Simulation summary

| formula | symmetry | functional | remark | result |
|---|---|---|---|---|
| FeNd3O6 | Cmc21 | r2SCAN+U | 4f levels left out | calculated E_g (direct) 3.56 eV |
| PaFrO3 | Pm-3m | HSE06 | - | calculated E_g (direct) 4.65 eV; calculated E_g (with SOC) 3.69 eV; calculated E_g^dir (with SOC) 4.10 eV |
| TiPo3O8 | Ia-3 | HSEsol | - | calculated E_g (direct) 4.28 eV; calculated E_g (with SOC) 3.64 eV; density 8.64 g/cc; E_hull (compound itself excluded from the hull) 13 meV atom⁻¹ |
| C17H14CuN5S | P-1 | r2SCAN+rVV10 | - | calculated E_g (direct) 1.65 eV |